First-principles data

Task: estimate the r2SCAN meta-GGA result for Ca2(OH)2BrCl in P3m1, no. 156.
Answer: mean atoms-in-molecules (AIM) basin volume for Ca 12.9 Å^3, mean atoms-in-molecules (AIM) basin volume for O 18.0 Å^3, mean atoms-in-molecules (AIM) basin volume for H 2.4 Å^3, mean atoms-in-molecules (AIM) basin volume for Br 35.3 Å^3 and mean atoms-in-molecules (AIM) basin volume for Cl 30.9 Å^3

Task: estimate the r²SCAN+rVV10 result for CoPt2Se6 in C2/m, no. 12.
Answer: mean atoms-in-molecules (AIM) basin volume for Co 10.4 Å^3, mean atoms-in-molecules (AIM) basin volume for Pt 17.4 Å^3 and mean atoms-in-molecules (AIM) basin volume for Se 23.9 Å^3

Q: What does r²SCAN+rVV10 give for AgCr2Te4 in Fd-3m, no. 227?
A: The mean atoms-in-molecules (AIM) basin volume for Ag is 24.3 Å^3, the mean atoms-in-molecules (AIM) basin volume for Cr is 12.3 Å^3 and the mean atoms-in-molecules (AIM) basin volume for Te is 34.3 Å^3.

Task: estimate the r²SCAN+rVV10 result for KZnAs in P6_3/mmc, no. 194.
Answer: mean atoms-in-molecules (AIM) basin volume for K 21.6 Å^3, mean atoms-in-molecules (AIM) basin volume for Zn 19.8 Å^3 and mean atoms-in-molecules (AIM) basin volume for As 35.7 Å^3

Q: What does r2SCAN meta-GGA give for Y3Rh9Sn3Si2 in P-62m, no. 189?
A: The mean atoms-in-molecules (AIM) basin volume for Y is 14.0 Å^3, the mean atoms-in-molecules (AIM) basin volume for Rh is 19.1 Å^3, the mean atoms-in-molecules (AIM) basin volume for Sn is 17.2 Å^3 and the mean atoms-in-molecules (AIM) basin volume for Si is 11.0 Å^3.

Q: What does r2SCAN meta-GGA give for Ca2Zn2Ga in Immm, no. 71?
A: The mean atoms-in-molecules (AIM) basin volume for Ca is 15.6 Å^3, the mean atoms-in-molecules (AIM) basin volume for Zn is 25.1 Å^3 and the mean atoms-in-molecules (AIM) basin volume for Ga is 29.8 Å^3.

Q: What does r²SCAN+rVV10 give for UAs2S6 in P4_2/m, no. 84?
A: The mean atoms-in-molecules (AIM) basin volume for U is 17.0 Å^3, the mean atoms-in-molecules (AIM) basin volume for As is 21.6 Å^3 and the mean atoms-in-molecules (AIM) basin volume for S is 28.4 Å^3.

Task: estimate the r2SCAN meta-GGA result for Ca3Pd4P4 in Immm, no. 71.
Answer: mean atoms-in-molecules (AIM) basin volume for Ca 13.1 Å^3, mean atoms-in-molecules (AIM) basin volume for Pd 20.0 Å^3 and mean atoms-in-molecules (AIM) basin volume for P 20.4 Å^3

Q: What does r²SCAN+U give for Mn2SiO4 olivine?
A: The mean atoms-in-molecules (AIM) basin volume for Mn is 10.4 Å^3, the mean atoms-in-molecules (AIM) basin volume for Si is 2.9 Å^3 and the mean atoms-in-molecules (AIM) basin volume for O is 14.4 Å^3.

Task: estimate the r2SCAN meta-GGA result for Sr2CrNpS6 in P2_1/c, no. 14.
Answer: mean atoms-in-molecules (AIM) basin volume for Sr 18.7 Å^3, mean atoms-in-molecules (AIM) basin volume for Cr 9.8 Å^3, mean atoms-in-molecules (AIM) basin volume for Np 17.9 Å^3 and mean atoms-in-molecules (AIM) basin volume for S 27.4 Å^3

Task: estimate the r2SCAN meta-GGA result for Ni2InSi in P6_3/mmc, no. 194.
Answer: mean atoms-in-molecules (AIM) basin volume for Ni 12.7 Å^3, mean atoms-in-molecules (AIM) basin volume for In 16.1 Å^3 and mean atoms-in-molecules (AIM) basin volume for Si 13.3 Å^3

Task: estimate the r²SCAN+rVV10 result for C22H29BO4 in P1, no. 1.
Answer: mean atoms-in-molecules (AIM) basin volume for C 9.5 Å^3, mean atoms-in-molecules (AIM) basin volume for H 6.8 Å^3, mean atoms-in-molecules (AIM) basin volume for B 2.0 Å^3 and mean atoms-in-molecules (AIM) basin volume for O 15.5 Å^3

Task: estimate the r²SCAN+rVV10 result for Cs5SbS4Br2 in Amm2.
Answer: mean atoms-in-molecules (AIM) basin volume for Cs 39.6 Å^3, mean atoms-in-molecules (AIM) basin volume for Sb 19.4 Å^3, mean atoms-in-molecules (AIM) basin volume for S 39.4 Å^3 and mean atoms-in-molecules (AIM) basin volume for Br 44.8 Å^3

Task: estimate the r2SCAN meta-GGA result for ScCoRh2Ga4 in R-3m, no. 166.
Answer: mean atoms-in-molecules (AIM) basin volume for Sc 11.8 Å^3, mean atoms-in-molecules (AIM) basin volume for Co 11.8 Å^3, mean atoms-in-molecules (AIM) basin volume for Rh 19.2 Å^3 and mean atoms-in-molecules (AIM) basin volume for Ga 14.3 Å^3

Q: What does r²SCAN+rVV10 give for Ag3Po2Cl2 in C2/m, no. 12?
A: The mean atoms-in-molecules (AIM) basin volume for Ag is 19.6 Å^3, the mean atoms-in-molecules (AIM) basin volume for Po is 35.5 Å^3 and the mean atoms-in-molecules (AIM) basin volume for Cl is 24.0 Å^3.

Q: What does r²SCAN+rVV10 give for Y3Se2 in R-3m, no. 166?
A: The mean atoms-in-molecules (AIM) basin volume for Y is 23.2 Å^3 and the mean atoms-in-molecules (AIM) basin volume for Se is 30.8 Å^3.

Task: estimate the r²SCAN+rVV10 result for C36H26Cl2N2O8 in P-1, no. 2.
Answer: mean atoms-in-molecules (AIM) basin volume for C 9.8 Å^3, mean atoms-in-molecules (AIM) basin volume for H 5.3 Å^3, mean atoms-in-molecules (AIM) basin volume for O 17.2 Å^3, mean atoms-in-molecules (AIM) basin volume for N 13.7 Å^3 and mean atoms-in-molecules (AIM) basin volume for Cl 28.2 Å^3

Task: estimate the r²SCAN+rVV10 result for Te2Br in Pnma, no. 62.
Answer: mean atoms-in-molecules (AIM) basin volume for Te 32.7 Å^3 and mean atoms-in-molecules (AIM) basin volume for Br 34.7 Å^3

Task: estimate the r2SCAN meta-GGA result for Ca3Au9In2 in Immm, no. 71.
Answer: mean atoms-in-molecules (AIM) basin volume for Ca 13.8 Å^3, mean atoms-in-molecules (AIM) basin volume for Au 24.9 Å^3 and mean atoms-in-molecules (AIM) basin volume for In 18.4 Å^3

Task: estimate the r2SCAN meta-GGA result for Ca3ZnIn3Ge2 in P-62m, no. 189.
Answer: mean atoms-in-molecules (AIM) basin volume for Ca 14.7 Å^3, mean atoms-in-molecules (AIM) basin volume for Zn 21.7 Å^3, mean atoms-in-molecules (AIM) basin volume for In 27.4 Å^3 and mean atoms-in-molecules (AIM) basin volume for Ge 32.2 Å^3

Task: estimate the r2SCAN meta-GGA result for Au4InP10 in R3m.
Answer: mean atoms-in-molecules (AIM) basin volume for Au 22.8 Å^3, mean atoms-in-molecules (AIM) basin volume for In 17.9 Å^3 and mean atoms-in-molecules (AIM) basin volume for P 18.2 Å^3

Q: What does r²SCAN+rVV10 give for La6RuBi2 in P-62m?
A: The mean atoms-in-molecules (AIM) basin volume for La is 28.4 Å^3, the mean atoms-in-molecules (AIM) basin volume for Ru is 31.8 Å^3 and the mean atoms-in-molecules (AIM) basin volume for Bi is 42.1 Å^3.

Q: What does r2SCAN meta-GGA give for Y3SiSe2 in Immm, no. 71?
A: The mean atoms-in-molecules (AIM) basin volume for Y is 16.1 Å^3, the mean atoms-in-molecules (AIM) basin volume for Si is 34.5 Å^3 and the mean atoms-in-molecules (AIM) basin volume for Se is 32.2 Å^3.

Q: What does r²SCAN+rVV10 give for Rb3Y3ZrTe8 in R-3m, no. 166?
A: The mean atoms-in-molecules (AIM) basin volume for Rb is 29.9 Å^3, the mean atoms-in-molecules (AIM) basin volume for Y is 16.4 Å^3, the mean atoms-in-molecules (AIM) basin volume for Zr is 15.6 Å^3 and the mean atoms-in-molecules (AIM) basin volume for Te is 49.3 Å^3.